DFT results

We ran Boltzmann equation in PET-OMat, on a structure that the potential relaxed and DFT didn't on Cs4UO5 (space group I4) (temperature: 300) and found that its average κL at 300 K (MLIP, BTE) is 1.04 W/mK, its lattice thermal conductivity (LTC) along the highest-LTC direction, MLFF-based BTE, 300 K is 1.09 W/mK, its κL along the lowest-κ direction at 300 K (MLIP, BTE) is 0.93 W/mK, its ratio of largest to smallest principal lattice thermal conductivity at 300 K from the phonon Boltzmann equation with a machine-learnt potential is 1.18, its orientation-averaged phonon thermal conductivity at 300 K excluding phonon-isotope scattering (BTE with MLIP force constants) is 1.04 W/mK and its average phonon linewidth-to-frequency ratio at 300 K from the Boltzmann transport equation with a machine-learned interatomic potential is 5.4 %. We ran Boltzmann equation in PET-MAD, on a structure that the potential relaxed and DFT didn't on PtSe (space group P42/mmc) (temperature: 300) and found that its average κL at 300 K (MLIP, BTE) is 38.93 W/mK, its lattice thermal conductivity (LTC) along the highest-LTC direction, MLFF-based BTE, 300 K is 41.53 W/mK, its κL along the lowest-κ direction at 300 K (MLIP, BTE) is 33.74 W/mK, its ratio of largest to smallest principal lattice thermal conductivity at 300 K from the phonon Boltzmann equation with a machine-learnt potential is 1.23, its orientation-averaged phonon thermal conductivity at 300 K excluding phonon-isotope scattering (BTE with MLIP force constants) is 40.10 W/mK and its average phonon linewidth-to-frequency ratio at 300 K from the Boltzmann transport equation with a machine-learned interatomic potential is 0.3 %. When Rb4Al3Ti3O12Br (space group P-43n) (temperature: 300) is calculated with Boltzmann equation in PET-MAD, on a structure that the potential relaxed and DFT didn't, the average κL at 300 K (MLIP, BTE) is 1.27 W/mK, the lattice thermal conductivity (LTC) along the highest-LTC direction, MLFF-based BTE, 300 K is 1.27 W/mK, the κL along the lowest-κ direction at 300 K (MLIP, BTE) is 1.27 W/mK, the ratio of largest to smallest principal lattice thermal conductivity at 300 K from the phonon Boltzmann equation with a machine-learnt potential is 1.00, the orientation-averaged phonon thermal conductivity at 300 K excluding phonon-isotope scattering (BTE with MLIP force constants) is 1.27 W/mK and the average phonon linewidth-to-frequency ratio at 300 K from the Boltzmann transport equation with a machine-learned interatomic potential is 4.5 %. We ran Boltzmann equation in PET-MAD, on a structure that the potential relaxed and DFT didn't on CaI2 (space group Pnma) (temperature: 300) and found that its average κL at 300 K (MLIP, BTE) is 1.00 W/mK, its lattice thermal conductivity (LTC) along the highest-LTC direction, MLFF-based BTE, 300 K is 1.67 W/mK, its κL along the lowest-κ direction at 300 K (MLIP, BTE) is 0.54 W/mK, its ratio of largest to smallest principal lattice thermal conductivity at 300 K from the phonon Boltzmann equation with a machine-learnt potential is 3.11, its orientation-averaged phonon thermal conductivity at 300 K excluding phonon-isotope scattering (BTE with MLIP force constants) is 1.00 W/mK and its average phonon linewidth-to-frequency ratio at 300 K from the Boltzmann transport equation with a machine-learned interatomic potential is 2.9 %. We ran Boltzmann equation in PET-MAD, on a structure that the potential relaxed and DFT didn't on Na2CaOsO6 (space group P2_1/c) (temperature: 300) and found that its average κL at 300 K (MLIP, BTE) is 1.93 W/mK, its lattice thermal conductivity (LTC) along the highest-LTC direction, MLFF-based BTE, 300 K is 2.06 W/mK, its κL along the lowest-κ direction at 300 K (MLIP, BTE) is 1.76 W/mK, its ratio of largest to smallest principal lattice thermal conductivity at 300 K from the phonon Boltzmann equation with a machine-learnt potential is 1.17, its orientation-averaged phonon thermal conductivity at 300 K excluding phonon-isotope scattering (BTE with MLIP force constants) is 1.93 W/mK and its average phonon linewidth-to-frequency ratio at 300 K from the Boltzmann transport equation with a machine-learned interatomic potential is 4.7 %. When Li2Tm3PS4 (space group R3m) (temperature: 300) is calculated with Boltzmann equation in PET-OMat, on a structure that the potential relaxed and DFT didn't, the average κL at 300 K (MLIP, BTE) is 5.47 W/mK, the lattice thermal conductivity (LTC) along the highest-LTC direction, MLFF-based BTE, 300 K is 7.26 W/mK, the κL along the lowest-κ direction at 300 K (MLIP, BTE) is 1.87 W/mK, the ratio of largest to smallest principal lattice thermal conductivity at 300 K from the phonon Boltzmann equation with a machine-learnt potential is 3.88, the orientation-averaged phonon thermal conductivity at 300 K excluding phonon-isotope scattering (BTE with MLIP force constants) is 5.48 W/mK and the average phonon linewidth-to-frequency ratio at 300 K from the Boltzmann transport equation with a machine-learned interatomic potential is 2.3 %. We ran Boltzmann equation in PET-MAD (on a structure that the potential relaxed and DFT didn't) on GaAl2N3 (space group P3m1) (temperature: 300) and found that its average κL at 300 K (MLIP, BTE) is 113.5 W/mK, its lattice thermal conductivity (LTC) along the highest-LTC direction, MLFF-based BTE, 300 K is 142.6 W/mK, its κL along the lowest-κ direction at 300 K (MLIP, BTE) is 55.3 W/mK, its ratio of largest to smallest principal lattice thermal conductivity at 300 K from the phonon Boltzmann equation with a machine-learnt potential is 2.58, its orientation-averaged phonon thermal conductivity at 300 K excluding phonon-isotope scattering (BTE with MLIP force constants) is 120.8 W/mK and its average phonon linewidth-to-frequency ratio at 300 K from the Boltzmann transport equation with a machine-learned interatomic potential is 0.2 %. When PbHfO4 (space group Pca2_1) (temperature: 300) is calculated with Boltzmann equation in PET-MAD, on a structure that the potential relaxed and DFT didn't, the average κL at 300 K (MLIP, BTE) is 8.46 W/mK, the lattice thermal conductivity (LTC) along the highest-LTC direction, MLFF-based BTE, 300 K is 10.00 W/mK, the κL along the lowest-κ direction at 300 K (MLIP, BTE) is 6.44 W/mK, the ratio of largest to smallest principal lattice thermal conductivity at 300 K from the phonon Boltzmann equation with a machine-learnt potential is 1.55, the orientation-averaged phonon thermal conductivity at 300 K excluding phonon-isotope scattering (BTE with MLIP force constants) is 8.48 W/mK and the average phonon linewidth-to-frequency ratio at 300 K from the Boltzmann transport equation with a machine-learned interatomic potential is 1.5 %. When half-Heusler LiCdAs (space group F-43m) (temperature: 300, grain: 50) is calculated with Boltzmann equation in PET-MAD, on a structure that the potential relaxed and DFT didn't, the average κL at 300 K (MLIP, BTE) is 6.58 W/mK, the lattice thermal conductivity (LTC) along the highest-LTC direction, MLFF-based BTE, 300 K is 6.58 W/mK, the κL along the lowest-κ direction at 300 K (MLIP, BTE) is 6.58 W/mK, the ratio of largest to smallest principal lattice thermal conductivity at 300 K from the phonon Boltzmann equation with a machine-learnt potential is 1.00, the orientation-averaged phonon thermal conductivity at 300 K excluding phonon-isotope scattering (BTE with MLIP force constants) is 6.87 W/mK and the average phonon linewidth-to-frequency ratio at 300 K from the Boltzmann transport equation with a machine-learned interatomic potential is 2.2 %. We ran Boltzmann equation in PET-OMAD (on a structure that the potential relaxed and DFT didn't) on Na3InO2F2 (space group R-3m) (temperature: 300) and found that its average κL at 300 K (MLIP, BTE) is 6.00 W/mK, its lattice thermal conductivity (LTC) along the highest-LTC direction, MLFF-based BTE, 300 K is 8.00 W/mK, its κL along the lowest-κ direction at 300 K (MLIP, BTE) is 1.90 W/mK, its ratio of largest to smallest principal lattice thermal conductivity at 300 K from the phonon Boltzmann equation with a machine-learnt potential is 4.29, its orientation-averaged phonon thermal conductivity at 300 K excluding phonon-isotope scattering (BTE with MLIP force constants) is 6.00 W/mK and its average phonon linewidth-to-frequency ratio at 300 K from the Boltzmann transport equation with a machine-learned interatomic potential is 3.4 %. We ran Boltzmann equation in PET-MAD, on a structure that the potential relaxed and DFT didn't on NaTeO2F (space group Pnma) (temperature: 300) and found that its average κL at 300 K (MLIP, BTE) is 1.11 W/mK, its lattice thermal conductivity (LTC) along the highest-LTC direction, MLFF-based BTE, 300 K is 1.16 W/mK, its κL along the lowest-κ direction at 300 K (MLIP, BTE) is 1.07 W/mK, its ratio of largest to smallest principal lattice thermal conductivity at 300 K from the phonon Boltzmann equation with a machine-learnt potential is 1.08, its orientation-averaged phonon thermal conductivity at 300 K excluding phonon-isotope scattering (BTE with MLIP force constants) is 1.11 W/mK and its average phonon linewidth-to-frequency ratio at 300 K from the Boltzmann transport equation with a machine-learned interatomic potential is 7.0 %. We ran Boltzmann equation in PET-MAD (on a structure that the potential relaxed and DFT didn't) on KZn2F5 (space group Cmmm) (temperature: 300) and found that its average κL at 300 K (MLIP, BTE) is 3.30 W/mK, its lattice thermal conductivity (LTC) along the highest-LTC direction, MLFF-based BTE, 300 K is 5.10 W/mK, its κL along the lowest-κ direction at 300 K (MLIP, BTE) is 2.00 W/mK, its ratio of largest to smallest principal lattice thermal conductivity at 300 K from the phonon Boltzmann equation with a machine-learnt potential is 2.52, its orientation-averaged phonon thermal conductivity at 300 K excluding phonon-isotope scattering (BTE with MLIP force constants) is 3.30 W/mK and its average phonon linewidth-to-frequency ratio at 300 K from the Boltzmann transport equation with a machine-learned interatomic potential is 5.3 %.